[DFT-r2SCAN] BaPd3In (space group Imma): unscreened plasma energy of free electrons = 3.33 eV, least unscreened plasma energy over polarisations = 3.01 eV, lowest plasmon = 8.44 eV, sunlight absorbed by an opaque piece = 46 %, daylight through a 10 nm film = 25 %, width of hyperbolic range = 0.00 eV